formula, space group, case, method, remark, calculated band gap [eV]
LiCo₂Al, I4/mmm, -, r²SCAN, -, 0.00
TbCuB₅O₁₀, Ibam, -, HSE06, 4f levels left out, 4.38
WOsSi, F-43m, -, r²SCAN, -, 0.00
Mg₃Ru₂ZnSn₃, P-62m, -, HSE06, -, 0.00
GaAlF6, P312, -, PBE0, -, 9.32
C₂F₆Zn, P2₁/c, at p = 2 GPa, r²SCAN+rVV10, -, 6.27
ZrRu₂Si, Fm-3m, uniaxial strain ε = -3% along [001], LC-ωPBE, -, 4.80
SrCaAg₂Bi₂, P3m1, -, HSE06, -, 0.13
YMg11Pt, C2/m, -, r²SCAN, -, 0.00
SrPb₂Se₃, P-3m1, -, r²SCAN, -, 1.36
La₂Ti₃O₉, P6₃/m, -, HSE06, -, 5.55
Cd₃STeSe, Cm, -, HSE06, -, 1.27
BaAuSiGe₂, I4mm, -, HSE06, -, 0.00
VCrGaC, P-3m1, -, r²SCAN, -, 0.00
Pt2Al3, P-3m1, +1.5% shear strain between [0001] and [1-100], HSE06, -, 0.00
Ra2TaMoO6, Fm-3m, -, HSE06, -, 1.79